* LaMgSiH (P4/nmm, #129): r²SCAN colour CIELAB (L*) 77, colour CIELAB (a*) 2, colour CIELAB (b*) -3, colour CIELAB (C*) 3